Computed values

PET-OMat-S (machine-learned potential) predicts that LiYNiSn (F-43m) has a conventional cell volume of 281.3 Å³ and a number of atoms in the cell of 16.
DFT (r2SCAN) gives Ge$_2$SiC (R3m) a conventional cell volume (hexagonal axes, Z = 3) of 198.9 Å³.
MS2 gives Li$_3$Ga (Fm$\bar{3}$m) a conventional cell volume of 250.9 Å³ and a number of formula units Z of 4.
PET-OMat-S (machine-learned potential) predicts that AgCu3In2 (P3m1) has a conventional cell volume of 104.6 Å³, a number of formula units Z of 1 and a volume per atom of 17.43 Å³.